spinel Si₃N₄, P(N) center
functional: DD-RSH-CAM
remark: further charges may be stable
transition level above valence band (-1/-2): 4.89 eV
transition level below conduction band (-1/-2): 0.51 eV

TaNb₂Co₈Al in R3m, #160, +1% [0001] uniaxial strain
functional: LDA
density of states within about 0.4 eV of the Fermi level: 1.336 states/eV per atom
largest spin moment on one atom: 0.000 μB

CdBeS2 in Pna21, Cl on S's site, site 4a at 0.05 0.6 0.66, in the growth that favours it most
functional: r²SCAN with HSE06 band edges
formation energy with Fermi level at valence band top (charge +1): -1.35 eV
formation energy with Fermi level at valence band top (charge -1): 4.92 eV

Ta2Pt3Se8 in Pbam
functional: r²SCAN shifted to the HSE06 gap
refractive index at 589 nm (along a): 3.68
refractive index at 589 nm (along b): 3.63
refractive index at 589 nm (along c): 3.53

antifluorite Be₂C
functional: rev-vdW-DF2
isotropic shear modulus: 234 GPa
isotropic Young's modulus: 508 GPa
isotropic Poisson's ratio: 0.0854
elastic constant C11: 577 GPa
elastic constant C12: 17.8 GPa
elastic constant C13: 17.8 GPa
experiment: Young's modulus 314 GPa (antifluorite, 273 K), Poisson's ratio 0.1

(112)-oriented RbTl₂Sn₂ surface in I4/mmm, #139
functional: r²SCAN+rVV10
work function: 3.77 eV

Ta3Al on amorphous Al2O3
functional: r²SCAN
remark: a learned potential made the glass; this method failed a lab check: effective work function on HfO₂
effective work function: 3.729 eV

Cs₂AuBr in Cmcm, #63
functional: HSE
formation energy: -1.11 eV/atom

Sr₄P₂O in Cmce, #64
functional: r²SCAN+rVV10 shifted to the HSE06 gap
calculated onset above band gap: 0.07 eV
onset of direct absorption at 10 per μm: 2.84 eV
direct absorption at 589 nm: 1.5 per μm
efficiency of an ideal solar cell 0.5 μm thick by direct absorption: 20.2 %

HfPd₂Au in I4/mmm, #139
functional: PET-OMat-S (machine-learned potential)
shear modulus (Hill average): 68.49 GPa
Young's modulus (Hill average): 181.2 GPa
elastic constant C11: 229.5 GPa
elastic constant C12: 151.3 GPa
elastic constant C13: 133.1 GPa
elastic constant C33: 238.8 GPa

NbVSiO₅ in C2/c, #15
functional: a test of r²SCAN+U's magnetic order (no splitting calculated)
remark: not an altermagnet
mean altermagnetic splitting in HSE06: 0.000 eV

Pt in Fm-3m, F migration by the interstitial mechanism, fcc
functional: r²SCAN
migration barrier (in all three dimensions): 0.71 eV

Ba2Au4ZnGaIn2 in C222, +1% biaxial strain in the (001) plane
functional: LDA
density of states within about 0.2 eV of the Fermi level: 0.560 states/eV per atom

Ta₂Cr₃Co in R3̄m, #166
functional: r²SCAN
shear modulus: 85.7 GPa
Young's modulus: 229 GPa
Poisson ratio: 0.34
density: 11.8 g/cm³
hydrostatic bulk modulus: 235 GPa
universal anisotropy index: 0.38

Pt₈Al₂₁ in I4₁/a, #88, Co(Pt) center (10-fold site), 1 out of 16
functional: MN12-SX
density of states within about 0.4 eV of the Fermi level: 0.171 states/eV per atom

Pt5Cu7 in P2
functional: r²SCAN
states at the Fermi level: 0.39 per eV per atom